Simulation summary

Fr2AmF8 in I4/mmm; r²SCAN shifted to the HSE06 gap; calculated absorption edge offset above E<sub>g</sub> 0.16 eV; E<sub>onset</sub> (direct absorption, α = 10/μm) 2.84 eV; direct absorption coefficient at 589 nm 0.00 per μm; photovoltaic efficiency limit of a 0.5 μm film from direct optical transitions 9.8 %
V<sub>2</sub>FeO<sub>6</sub> in C2/m, #12; r²SCAN+U shifted to the HSE06 gap; calculated absorption edge offset above E<sub>g</sub> 0.19 eV; E<sub>onset</sub> (direct absorption, α = 10/μm) 3.45 eV; direct absorption coefficient at 589 nm 0.73 per μm; photovoltaic efficiency limit of a 0.5 μm film from direct optical transitions 16.8 %
Na2Sc2HfSe6 in C2/m; r²SCAN+rVV10 shifted to the HSE06 gap; calculated absorption edge offset above E<sub>g</sub> 0.84 eV; E<sub>onset</sub> (direct absorption, α = 10/μm) 2.81 eV; direct absorption coefficient at 589 nm 0.00 per μm; photovoltaic efficiency limit of a 0.5 μm film from direct optical transitions 5.5 %
Mg<sub>2</sub>Cs<sub>2</sub>Te<sub>3</sub> in C2/m, #12; r²SCAN+rVV10 shifted to the HSE06 gap; calculated absorption edge offset above E<sub>g</sub> 0.73 eV; E<sub>onset</sub> (direct absorption, α = 10/μm) 3.69 eV; direct absorption coefficient at 589 nm 0.00 per μm; photovoltaic efficiency limit of a 0.5 μm film from direct optical transitions 4.2 %
TiCrGaO<sub>6</sub> in P4<sub>2</sub>nm, #102; r²SCAN+U shifted to the HSE06 gap; calculated absorption edge offset above E<sub>g</sub> 0.30 eV; E<sub>onset</sub> (direct absorption, α = 10/μm) 1.69 eV; direct absorption coefficient at 589 nm 32 per μm; photovoltaic efficiency limit of a 0.5 μm film from direct optical transitions 24.6 %
NpCd<sub>2</sub>TlO<sub>6</sub> in R3, #146; r²SCAN shifted to the HSE06 gap; calculated absorption edge offset above E<sub>g</sub> 0.05 eV; E<sub>onset</sub> (direct absorption, α = 10/μm) 2.88 eV; direct absorption coefficient at 589 nm 5.5 per μm; photovoltaic efficiency limit of a 0.5 μm film from direct optical transitions 13.4 %
VMgCsBr<sub>6</sub> in C2, #5; r²SCAN+U+rVV10 shifted to the HSE06 gap; calculated absorption edge offset above E<sub>g</sub> 0.10 eV; E<sub>onset</sub> (direct absorption, α = 10/μm) 4.11 eV; direct absorption coefficient at 589 nm 0.00 per μm; photovoltaic efficiency limit of a 0.5 μm film from direct optical transitions 5.9 %
CsMnFeCl6 in P312; r²SCAN+U+rVV10 shifted to the HSE06 gap; calculated absorption edge offset above E<sub>g</sub> 0.01 eV; E<sub>onset</sub> (direct absorption, α = 10/μm) 2.43 eV; direct absorption coefficient at 589 nm 0.00 per μm; photovoltaic efficiency limit of a 0.5 μm film from direct optical transitions 11.3 %